At the r²SCAN level, a (100)-oriented film of Pt4NiCu5 (thickness: approx. 13 Å, indexing: ordered cell) shows a magnetic moment of 0.2 μB per atom.
At the r²SCAN level, GdPt2Si (Pnma) shows a principal EFG component Vzz at the Gd site of -8.79 ×10²¹ V/m², a quadrupole asymmetry parameter for gadolinium of 0.30, a magnitude of e²qQ/h at the Gd site of 270 MHz, a highest Gd NQR frequency of 137 MHz and a principal EFG component Vzz at the Si site of 1.75 ×10²¹ V/m².